Calculated properties

At the DFT (r2SCAN) level, Au8Ca3Ge3 (C2/m, monoclinic) shows a ρλ along the worst axis of 27.0 ×10⁻¹⁶ Ω m².
At the DFT (r2SCAN) level, Al4Au3Ca2Ge2 (Cmmm, orthorhombic) shows a ρλ along the worst axis of 30.6 ×10⁻¹⁶ Ω m².
At the DFT (r2SCAN) level, Rh2HfSr (P4/mmm, tetragonal) shows a ρλ along the worst axis of 19.1 ×10⁻¹⁶ Ω m².
According to r2SCAN+rVV10, La5Sb3Br (P63/mcm) has a ρλ along the worst axis of 55.4 ×10⁻¹⁶ Ω m².
According to DFT (r2SCAN), Ag2Mn2TaS6 (C2/m) has a ρλ along the worst axis of 264 ×10⁻¹⁶ Ω m².
According to DFT (r2SCAN), Co8Nb3Mg (P3m1, trigonal) has a ρλ along the worst axis of 17.4 ×10⁻¹⁶ Ω m² and a transport spin polarization of 14 %.
At the DFT (r2SCAN) level, Au5Ag4Pd2 (C2/m, monoclinic) shows a ρλ along the worst axis of 18.3 ×10⁻¹⁶ Ω m².
At the r2SCAN+rVV10 level, La4CaSb5 (Immm, orthorhombic) shows a ρλ along the worst axis of 53.8 ×10⁻¹⁶ Ω m².